First-principles data

Compound, Space group, Theory, Result
trigonal Cl6 K1 Pm1 Sr1, No. 163, r2SCAN+rVV10, principal EFG component Vzz at the K site 0.59 ×10²¹ V/m²; K-site field-gradient asymmetry parameter 0.00; K quadrupolar coupling constant CQ (absolute value) 0.854 MHz; highest pure quadrupole resonance frequency of potassium 0.427 MHz; principal EFG component Vzz at the Sr site 2.30 ×10²¹ V/m²; Sr-site field-gradient asymmetry parameter 0.00
triclinic C3H5NS2, No. 2, r2SCAN+rVV10, principal EFG component Vzz at the N site -6.80 ×10²¹ V/m²; N-site field-gradient asymmetry parameter 0.40; N quadrupolar coupling constant CQ (absolute value) 3.36 MHz; highest pure quadrupole resonance frequency of nitrogen 2.86 MHz
tetragonal In2 Mg5 Rh2 Zn1, No. 127, r2SCAN, principal EFG component Vzz at the In site -18.6 ×10²¹ V/m²; In-site field-gradient asymmetry parameter 0.18; In quadrupolar coupling constant CQ (absolute value) 346 MHz; highest pure quadrupole resonance frequency of indium 57.6 MHz
monoclinic Cu2 S2 Sn1, No. 6, r2SCAN, principal EFG component Vzz at the Sn site -12.8 ×10²¹ V/m²; Sn-site field-gradient asymmetry parameter 0.15